Compound & Space group & System & Method & Remark & Result \\
\hline
Ti3Mo2Pt & P4/mmm & - & r2SCAN meta-GGA & - & average Ti Bader charge 1.23 e; average Mo Bader charge -1.04 e; average Pt Bader charge -1.62 e \\
SrAs₂O₆ & P6₃/mcm & (10-11) surface plane, top layer O, then O and As & r2SCAN meta-GGA & - & surface energy γ 0.9 J/m2 \\
LiWSbO₆ & Pbcn & - & r2SCAN meta-GGA & - & Pugh ratio (K/G) 1.54; speed of sound (longitudinal) 5.09 km/s; speed of sound (transverse waves) 3.00 km/s; average elastic wave velocity v_m 3.32 km/s; Debye temperature T_D 440 K; κ_min 1.2 W m-1 K-1 \\
Hf₄C₂BiAs & P-6m2 & - & r2SCAN meta-GGA & - & shear modulus 83.0 GPa; Young's modulus 210 GPa; Poisson's ratio σ 0.27; crystal density 12.5 g/cm^3; modulus of hydrostatic compression 151 GPa; universal anisotropic index 0.04 \\
MgTiIrPt & F-43m & - & r2SCAN meta-GGA & - & volume 15 Å^3/atom \\
RaBiO₂I & Cmcm & - & r²SCAN+rVV10 & - & volume 26 Å^3/atom \\
ordered Cd₀.₂₅Mg₀.₇₅O & Pmm2 & - & DFT-LDA & - & volume 12 Å^3/atom \\
TiSi₂O₆ & C2/c & hydrogen interstitial & DD-RSH-CAM & - & (+/0) CTL above the VBM 4.51 eV; (+/0) CTL below the CBM 2.94 eV \\
Zn₃Si/ZrO₂ interface & - & - & r²SCAN with HSE06 band edges & a learned potential made the glass; doubtful & Φ_Bp 3.967 eV \\
C₇H₂BrF₄NO & P-1 & - & r²SCAN+rVV10 & - & magnitude of e²qQ/h at the N site 5.42 MHz; highest nuclear quadrupole resonance frequency of nitrogen 4.80 MHz; V_zz(Br) 85.4 ×10²¹ V/m²; Br-site field-gradient asymmetry parameter 0.15; magnitude of e²qQ/h at the Br site 637 MHz; highest nuclear quadrupole resonance frequency of bromine 320 MHz \\
LaPdCuAs₂ & I-4m2 & - & r2SCAN meta-GGA & - & ε′(633 nm) 1.4; optical dielectric constant (imaginary part, 633 nm) 14 \\
Y₁₂Fe₆In & Im-3 & - & r2SCAN meta-GGA & - & stiffness coefficient c11 87.4 GPa; stiffness coefficient c12 37.0 GPa; stiffness coefficient c44 31.3 GPa \\
fcc Cu (110)/rutile-type RuO₂ (100) interface & - & - & r²SCAN+rVV10 & - & ideal work of separation 1.92 J/m2; smallest cross-interface atomic separation 1.93 Å; work function of Cu minus that of RuO₂ -1.30 eV \\
C7H8CuIN2O & P-1 & - & r²SCAN+rVV10 & - & bandgap pressure coefficient α_P 11.6 meV/GPa; calculated ∂E_g/∂(ln V) -0.14 eV; calculated hydrostatic deformation potential of the lowest direct gap (dE/d ln V) 0.65 eV; modulus of hydrostatic compression 12.2 GPa \\
R3m CsGeI3(11-20) on P-4m2 InGaSb2(001) [zincblende (100)] & - & - & r²SCAN+rVV10 with HSE06 band edges & - & valence band discontinuity ΔE_v (positive if higher in CsGeI₃) -1.17 eV; conduction band discontinuity ΔE_c (positive if higher in CsGeI₃) -0.22 eV \\
Ta6CAs5 & Amm2 & - & r2SCAN meta-GGA & - & density of electronic states g(E) within roughly 0.4 eV on either side of the Fermi level 0.532 states/eV per atom \\